Rb2NpCl6 (Fm-3m) by r2SCAN+U → occupation n_4p per Rb atom 6.0, barycentre of the filled part of the Rb 4p band referenced to the valence band edge Ev -9.35 eV, occupation n_6d per Np atom 2.2, occupation n_5f per Np atom 3.8, barycentre of the filled part of the Np 5f band referenced to the valence band edge Ev -0.74 eV, occupation n_3p per Cl atom 5.4
TiTaMnCo (P4mm) by r2SCAN → occupation n_3d per Co atom 7.8, DOS-weighted average of E − EF over occupied Co 3d states -2.61 eV
Hf2Fe5GeB2 (P4/mbm) by r2SCAN → occupation n_5d per Hf atom 3.1, DOS-weighted average of E − EF over occupied Hf 5d states -2.78 eV, occupation n_3d per Fe atom 6.9, DOS-weighted average of E − EF over occupied Fe 3d states -2.11 eV, occupation n_4s per Ge atom 1.4, DOS-weighted average of E − EF over occupied Ge 4s states -9.57 eV
NaAg(CO3)2 (R-3) by r2SCAN → occupation n_4d per Ag atom 9.2, barycentre of the filled part of the Ag 4d band referenced to the valence band edge Ev -3.41 eV, occupation n_2p per C atom 1.4, barycentre of the filled part of the C 2p band referenced to the valence band edge Ev -6.29 eV, occupation n_2p per O atom 4.7, barycentre of the filled part of the O 2p band referenced to the valence band edge Ev -3.54 eV